compound & symmetry & functional & field gradient Vzz (Mg) [×10²¹ V/m²] & field gradient's asymmetry (Mg) & quadrupole coupling size (Mg) [MHz] & highest NQR line (Mg) [MHz] \\
\hline
MgPd$_5$Au$_6$ & Immm, no. 71 & DFT (r2SCAN) & 0.44 & 0.41 & 2.10 & 0.612 \\